DFT results

Calculations on Sn(NH2)2F2 in C2/m with r2SCAN+rVV10 yield a D_calc of 3.79 g/cc, an energy above the lowest-energy combination of other phases of -38 meV per atom and a cohesive energy of 3.80 eV atom⁻¹.

With DD-r2SCANH with spin-orbit coupling, we obtain for tetragonal Be₄Sr₃N₄Te in P4/nbm a theoretical band-gap energy of 2.33 eV.

Calculations on beta-LiAl in Fd-3m with LDA (VWN) yield a N(E) within ~0.2 eV of EF of 0.177 states/eV per atom and a Fermi velocity averaged over the Fermi surface of 5.478 10⁵ m/s.

With HSE, we obtain for orthorhombic mercuric tellurite (HgTeO₃) in Pnma a theoretical minimum direct band gap of 3.88 eV.